First-principles data

At the PBE+U level, FeHg$_{2}$F$_{6}$ (No. 164) (remark: another spin order may be lower) shows a total magnetic moment of 4.61 μB/formula unit.